Calculated properties

r2SCAN run on epsilon-O5PV (space group Cc, no. 9) finished: highest phonon frequency = 1201 cm-1, highest longitudinal phonon frequency at gamma = 1201 cm-1, mean phonon frequency = 505 cm-1, Debye temperature of the mean phonon frequency = 968 K, widest phonon gap = 263 cm-1, zero point energy = 93.9 meV/atom
r²SCAN + spin-orbit coupling run on ZnO (space group R3m), holes (remark: The undoped crystal's own electrons and holes change the coefficient by 10 μV/K or more up to 10¹⁸ per cm³ at 900 K, and the second set's often at heavier doping and lower temperature too. Those values hang on the gap, and on giving electrons and holes the same relaxation time. r2SCAN usually makes a gap too narrow. HSE06 gives these bands a gap of 2.47 eV) finished: Seebeck coefficient at 600 K (doping 1e+18 per cm³) = 744 μV/K, Seebeck coefficient at 600 K (doping 1e+19 per cm³) = 546 μV/K, Seebeck coefficient at 600 K (doping 1e+20 per cm³) = 350 μV/K, Seebeck coefficient at 600 K (doping 1e+21 per cm³) = 169 μV/K
rev-vdW-DF2 run on Pt3Se4 (space group R-3m) finished: volume = 20.1 Å³ per atom
r²SCAN+U run on BiCrO5Zn (space group P2_1/c, no. 14) finished: electron mass (at 14° from [10−1]) = 3.5 m_e, electron mass (at 10° from [101]) = 4.5 m_e, electron mass (along b) = 9.8 m_e
r²SCAN with HSE06 band edges run on AlO4V (space group I-4, no. 82), molybdenum incorporated on the vanadium sublattice (Mo(V)) (remark: further charges may be stable) finished: zero phonon line (hole capture at charge 0) = 3.69 eV, relaxation energy (hole capture at charge 0) = 1.10 eV, mean phonon energy (hole capture at charge 0) = 104 meV, lower bound on the Huang Rhys factor (hole capture at charge 0) = 10.5, classical barrier to nonradiative capture (hole capture at charge 0) = 1.53 eV, emission peak if radiative (hole capture at charge 0) = 2.59 eV
HSE06 run on Ce6TaO12 (space group R-3) finished: theoretical gap of one spin = 5.62 eV
r2SCAN run on AgZn/Ge (110) finished: interface energy = 0.79 J/m²
r2SCAN run on Sr2ErCu2GaO7 (space group Ima2) finished: Neel temperature without 4f moments = 231 K, mean field temperature without 4f moments = 389 K, Curie Weiss temperature without 4f moments = -318 K, magnon bandwidth = 439 meV, fastest magnon speed = 140 km/s
r2SCAN run on AlFe2Rh4Zn (space group P4/mmm, no. 123) finished: colour CIELAB (L*) = 81, colour CIELAB (a*) = 0.00, colour CIELAB (b*) = -2, colour CIELAB (C*) = 2
r2SCAN run on CaCoGa4 (space group Pmma, no. 51) finished: volume = 17.0 Å³ per atom
r2SCAN run on Hf4In3Nb (space group P4/mmm, no. 123) finished: electrons per atom (filled shells, In 5p) = 2.3, band centre from the Fermi level (filled shells, In 5p) = -3.11 eV
HSE06 run on LiPt2Zr (space group P4/mmm, no. 123), on the lattice of LiNbPt2 (remark: doubtful) finished: mean Fermi velocity = 8.127 10⁵ m/s